Computed values

formula & case & functional & binding energy of the two layers [J/m²] \\
\hline
HfSe2 & atomically thin sheet, two layers, turned 180°, Se over Se & DFT (LDA) & 0.108 \\
PtSSe & atomically thin sheet, two layers, parallel, Se over Se & PBE+D3(BJ) & 0.555 \\
S2Sn & atomically thin sheet, two layers, turned 180°, S over a deeper S & DFT (LDA) & 0.173 \\
OTl2 & atomically thin sheet, two layers, parallel, Tl over O & DFT-PBEsol & 0.171 \\
GaTe & sheet, two layers, turned 180°, Te over Ga & PBE+D3(BJ) & 0.300 \\
ordered In0.5Ga0.5Se & atomically thin sheet, two layers, parallel, Se over Ga & PET-MAD-S 1.6+D3(BJ) (machine-learned potential) & 0.292 \\
InGaTe2 & sheet, two layers, parallel, Te over Te & PBEsol+D3 & 0.191 \\
BiSbSe2Te & atomically thin sheet, two layers, turned 180°, Se over Te & PET-OMat-S+D3(BJ) (machine-learned potential) & 0.350 \\
MoSeTe & atomically thin sheet, two layers, turned 180°, Te over Mo & PBE+D3(BJ) & 0.580 \\
ordered AlSe0.5S0.5 & atomically thin sheet, two layers, turned 180°, Se over S & SevenNet-l3i5+D3(BJ) (machine-learned potential) & 0.152 \\